First-principles data

Formula; Space group; Functional; Interband ε2 (3 eV); Interband ε2 (5 eV)
Hf4GeC2; Cmcm, #63; r2SCAN; 13; 9.8